Crystal  Space group  Functional  Formation enthalpy [eV per atom]
RuLi  Pm-3m  DFT-r2SCAN  0.57
Cd2Ca  P6_3/mmc  DFT-r2SCAN  -0.38
GaBP2  P-4m2  DFT-PBE  -0.19
BaTlPO4  Pnma  HSEsol  -2.49
CeRuH3  Pm-3m  DFT-r2SCAN  -0.46
OsRuTa2  I4/mmm  DFT-PBE  -0.29
K4VBr6  Im-3m  r2SCAN+U  -1.74
Ta2YCsO7  P4/mmm  DFT-r2SCAN  -3.13
Re3Ba5O15Br  P6_3cm  r2SCAN+rVV10  -2.61
TiVO4  Pmc21  r2SCAN+U  -2.82
Li5Ge2  R-3m  DFT-r2SCAN  -0.39
InHf3N  Pm-3m  DFT-r2SCAN  -0.81
Hg3CdY4  Im-3m  DFT-PBEsol  -0.55
CsI2O5F  Cm  r2SCAN+rVV10  -0.89
In2CuNi3  P-6m2  DFT-PBEsol  -0.05
Ba2Sr2Zr5O14  Cmmm  DFT-r2SCAN  -3.56